DFT results

We ran r2SCAN+rVV10 on Np-237 Mossbauer data on NpCl4F (I4/m, tetragonal) and found that its Np isomer shift relative to NpAl2 is -25 mm/s.

We ran DFT (r2SCAN) on CaCu3Al2 (Cmcm, orthorhombic) and found that its reflectivity for light of wavelength 450 nm is 54 %, its reflectivity for light of wavelength 550 nm is 60 %, its reflectivity for light of wavelength 633 nm is 63 % and its reflectivity for light of wavelength 650 nm is 62 %.

We ran r2SCAN+rVV10 on body-centered tetragonal In(001)/tetragonal Hf2Si(001) and found that its work of separation is 2.61 J/m2, its shortest interfacial contact distance is 2.96 Å and its ΔΦ (film relative to the substrate) is -0.322 eV.

We ran DFT (r2SCAN) on C5Si3 (Pm, monoclinic) and found that its heat of formation is 0.1 eV atom⁻¹.